Computed values

Compound, Symmetry, Functional, Volume of the unit cell (6 atoms) [Å³]
trigonal NiPtCo2Fe2, #164, PET-OMat-S (machine-learned potential), 72.99